Computed values

We ran DFT (r2SCAN) on tetragonal Al8Au4BaSi [P4mm] and found that its unscreened Drude plasma energy is 4.34 eV, its minimum Drude plasma frequency over polarization directions is 1.99 eV, its lowest plasmon energy is 14.68 eV, its solar absorptivity of the opaque material is 41 %, its visible light transmission (VLT) through a 10 nm film is 39 % and its spectral width of the indefinite-permittivity range is 0.00 eV.
We ran hybrid DFT (HSE06) on Li3V2(PO4)3 [P21/c] and found that its calculated energy band gap is 3.1 eV.